First-principles data

[DFT-r2SCAN] Mg3Ti13C8 in Pm-3m: formation energy from the elements = -0.63 eV per atom